1. Pd5TlSb (space group P4/mmm): DFT (r2SCAN) electrons per atom (filled shells, Sb 5s) 1.5, band centre from the Fermi level (filled shells, Sb 5s) -10.59 eV, electrons per atom (filled shells, Sb 5p) 3.3, band centre from the Fermi level (filled shells, Sb 5p) -4.30 eV
2. scheelite-type SrWO4, Sr 3d core-level photoemission, reference: strontium, in space group 225: DFT (r2SCAN) binding energy from the valence band top 130.72 eV, binding energy shift -3.48 eV, initial state part of the shift -5.46 eV, screening part of the shift 1.98 eV
3. SrTaO2 (space group C2/m): DFT (r2SCAN) volume 13.4 Å³/atom
4. GeSi5C2 (space group Pmm2), +1.2% uniaxial strain along [100]: GFN1-xTB (tight binding) lowest optical phonon at the zone centre (negative if imaginary) 102.2 cm⁻¹
5. Na3B7O12 (space group P-1): DFT (r2SCAN) electrons per atom (filled shells, B 2p) 1.1, band centre from the valence band top (filled shells, B 2p) -5.23 eV, electrons per atom (filled shells, O 2p) 4.9, band centre from the valence band top (filled shells, O 2p) -3.17 eV
6. LaAu6Si2 (space group P4/mmm): DFT (r2SCAN) formation energy -0.40 eV/atom
7. PdPt2 (space group I4/mmm): DFT (r2SCAN) magnetic moment 0.35 μB/atom
8. Au2Zn4GeSi (space group P-6m2): r2SCAN+D3(BJ) volume 16.7 Å³/atom
9. Nb5N6 (space group P63/mcm), at 600 K: DFT (r2SCAN) cubic forces at classical thermal displacements percent of harmonic 17, four phonon percent of heat carrying phonons scattering 20, tunnelling percent of conductivity 7
10. TlF (space group Fm-3m), (100) surface: r2SCAN+rVV10 surface ionization energy 5.90 eV
11. CuMgInTe3 (space group I-42d): hybrid DFT (HSE06) theoretical band gap 1.49 eV
12. Cs2SCl4 (space group I4/mmm): r2SCAN+rVV10 nearest neighbours (S–Cl) 2.37 Å, nearest neighbours (Cs–Cl) 3.50 Å